Simulation summary

At the PBEsol level, HfMo3N4 (space group C2/m) shows a cell volume (Z = 2) of 164.4 Å³. At the MACE-MPA-0 (machine-learned potential) level, Ti$_{3}$NiPd$_{2}$Ge$_{3}$ (space group Amm2) shows a conventional cell volume (Z = 2) of 273.0 Å³. At the LDA level, MgHg$_{2}$ZnTe$_{4}$ (space group R3m) shows a cell volume (hexagonal axes) of 760.4 Å³ and a number of formula units Z of 3. At the SevenNet-0 (machine-learned potential) level, Ba$_{3}$Al$_{2}$HfO$_{8}$ (space group Cm) shows a cell volume (Z = 2) of 387.5 Å³. According to r2SCAN, barium selenide (space group P6$_{3}$/mmc) has a volume of the conventional unit cell of 146.5 Å³, a number of atoms in the cell of 4 and a volume per atom of 36.62 Å³. According to HSE06, Ag$_{2}$Na$_{3}$H$_{5}$ (space group C2/m) has a volume of the conventional unit cell of 347.1 Å³, a number of atoms in the cell of 20 and a volume per atom of 17.36 Å³. According to HSE06, Cs$_{2}$MoCl$_{4}$ (space group P4/mmm) has a cell volume of 279.6 Å³, a number of atoms in the cell of 7 and a volume per atom of 39.94 Å³. According to r²SCAN+U, Mg$_{10}$Ni$_{5}$Sc$_{4}$O$_{21}$ (space group C2/c) has a unit-cell volume (Z = 4) of 1595 Å³. According to OFR2, MgY$_{2}$Ag (space group Amm2) has a unit cell volume (8 atoms) of 203.0 Å³. At the PBEsol level, Cu$_{3}$Sn (space group P6$_{3}$/mmc) shows a volume of the unit cell (Z = 2) of 110.7 Å³. At the PBEsol level, chalcopyrite magnesium silicon nitride shows a cell volume (16 atoms) of 169.8 Å³. According to r2SCAN, TiV4W3 (space group P4/mmm) has a cell volume (8 atoms) of 116.9 Å³. At the PBEsol level, NiAu (space group P4/nmm) shows a unit cell volume (Z = 2) of 54.87 Å³ and a volume per atom of 13.72 Å³. At the PBEsol level, LiBiTi$_{2}$O$_{6}$ (space group R3) shows a unit cell volume (hexagonal axes) of 338.8 Å³ and a number of atoms in the cell of 30. According to TPSS, AlIn$_{3}$ (space group Pm$\bar{3}$m) has a unit cell volume of 95.26 Å³ and a number of atoms in the cell of 4. At the PBEsol level, Mg$_{6}$S$_{4}$TeSe (space group P3) shows a cell volume (12 atoms) of 295.7 Å³ and a volume per atom of 24.64 Å³. According to r²SCAN+rVV10, Mg2Ga4O2S5Cl2 (space group P3m1) has a unit cell volume of 292.0 Å³, a number of atoms in the cell of 15 and a volume per atom of 19.47 Å³. At the MACE-MPA-0 (machine-learned potential) level, Ge$_{2}$TeS (space group P4/mmm) shows a cell volume (4 atoms) of 95.26 Å³. At the HSE06+D3 level, WTeSe (space group C2/m) shows a cell volume V (Z = 4) of 260.6 Å³. According to MACE-MPA-0 (machine-learned potential), Ni4Al5 (space group P-1) has a unit cell volume (9 atoms) of 113.0 Å³. According to PBEsol, cubic zirconium oxide has a volume of the unit cell of 131.1 Å³, a number of formula units Z of 4 and a volume per atom of 10.93 Å³. At the LAK level, HgMg$_{3}$TeSe$_{3}$ (space group R3m) shows a cell volume (hexagonal axes, 24 atoms) of 708.2 Å³. At the r²SCAN+rVV10 level, sodium antimony disulfide (space group Cc) shows a unit cell volume (Z = 4) of 392.3 Å³. According to rigid-ion Morse (force field), SnGe$_{3}$O$_{8}$ (space group P2) has a unit-cell volume of 119.3 Å³ and a number of atoms in the cell of 12. According to PET-OMat-S (machine-learned potential), TaNb$_{4}$N$_{5}$ (space group P$\bar{6}$m2) has a unit cell volume of 110.7 Å³ and a number of atoms in the cell of 10. At the r2SCAN level, EuPt2Al2 (space group Fmmm) shows a cell volume V (20 atoms) of 388.8 Å³ and a volume per atom of 19.44 Å³. According to SevenNet-0 (machine-learned potential), InGaPAs (space group I212121) has a volume of the unit cell (16 atoms) of 396.3 Å³. According to PET-OMat-S (machine-learned potential), TaMoN$_{2}$ (space group P6$_{3}$/mmc) has a conventional cell volume of 83.98 Å³ and a number of formula units Z of 2. At the r2SCAN level, Gd$_{5}$Sn$_{3}$ (space group P6$_{3}$/mcm) shows a volume of the unit cell of 475.4 Å³, a number of formula units Z of 2 and a volume per atom of 29.71 Å³. At the r2SCAN level, Ni$_{8}$Pt$_{2}$Zn (space group C2/m) shows a unit cell volume (Z = 2) of 257.4 Å³. At the r²SCAN+rVV10 level, LiZn$_{2}$AlTe$_{4}$ (space group I$\bar{4}$2m) shows a unit cell volume (Z = 2) of 459.2 Å³ and a volume per atom of 28.70 Å³. According to r2SCAN, Pt$_{4}$Al$_{3}$Ga (space group Im$\bar{3}$m) has a unit cell volume (16 atoms) of 232.0 Å³.